Calculated properties

Within v2-sregTM, the (100) surface of Pt8PdCu2 [C2/m] (13.4 Å film) is found to have a work function of 5.15 eV.
C10H16N4O5 [C2/c] was studied in r2SCAN+rVV10, where its effective mass of holes in the b direction equals 2.3 mₑ and its m_h* along a equals 2.7 mₑ.
A (100) film of BaRhPdSb2 (about 9 Å thick (on the ordered crystal's own axes), with Ir for the outermost Rh) was studied in HSE06 hybrid DFT, where its work function equals 3.93 eV.
Within HSE12s, ordered Rb0.25K0.75CuO [Imm2] is found to have an average volume per atom of 22.5 Å^3/atom.
Within r2SCAN meta-GGA, Ti2Ni5Ir [Pbam] is found to have a titanium 3d occupation number per atom of 2.9, a mean energy of the filled titanium 3d states measured from the Fermi level of -2.79 eV, a nickel 3d occupation number per atom of 8.8, a mean energy of the filled nickel 3d states measured from the Fermi level of -2.06 eV, an iridium 5d occupation number per atom of 8.1 and a mean energy of the filled iridium 5d states measured from the Fermi level of -3.49 eV.
Within r2SCAN meta-GGA, the (100) surface of Ag2GeSeS2 [Cmc21] (ending in Ag over S, from the bulk band edges) is found to have a surface ionization potential (IP) of 5.61 eV.
Within r2SCAN+U+rVV10 shifted to the HSE06 gap, Ti2IBrCl2 [Pmn21] is found to have a calculated optical absorption onset relative to E_g of 0.13 eV, a threshold energy for direct absorption of 10 per micrometer of 2.82 eV, a coefficient of direct absorption for 589 nm light of 0.00 per μm and an ideal solar conversion efficiency of a 0.5 micron thick PV cell without phonon-assisted absorption of 6.9 %.
Zr5NbC6 (zirconium niobium carbide) [C2/m] was studied in r2SCAN meta-GGA, where its reflectance at 450 nm equals 41 %, its reflectance at 550 nm equals 41 %, its reflectance at 633 nm equals 42 % and its reflectance at 650 nm equals 43 %.
Within GGA-PBEsol, LiCu2SbS4 [I-42m] is found to have an average volume per atom of 19.7 Å^3/atom.
Within HSE06+D3, Ga2As2HBr [R3m] is found to have an enthalpy of formation of -0.40 eV per atom.
N on O's site in Ba5Pt2O9 [P321] (site 3f at 0.15 0 0.5) was studied in r2SCAN with HSE06 band edges, where its (0/-) thermodynamic transition level above the valence band edge equals 1.77 eV and its (0/-) thermodynamic transition level below the conduction band edge equals 1.90 eV.
the Hf-In compound Hf3In [I4/mmm] was studied in r2SCAN meta-GGA, where its ε_2 at 3 eV excluding the intraband (Drude) term equals 12 and its ε_2 at 5 eV excluding the intraband (Drude) term equals 9.2.